Task: estimate the r2SCAN result for Mo₉Ge (P2₁/c).
Answer: volume of the unit cell 619.2 Å³, number of atoms in the cell 40 and volume per atom 15.48 Å³